DFT results

CsCl-type thallium iodide (space group Pm-3m) by MS2 => cell volume V (Z = 1) 73.30 Å³, volume per atom 36.65 Å³
BaPt4As6 (space group C2/c) by DFT (r2SCAN) => cell volume V (44 atoms) 885.7 Å³
CoNiSi4 (space group P4/mmm) by GFN1-xTB (tight binding) => cell volume V (6 atoms) 85.00 Å³
rutile tin dioxide (space group P42/mnm) by DFT-PBEsol => cell volume V (Z = 2) 73.28 Å³, volume per atom 12.21 Å³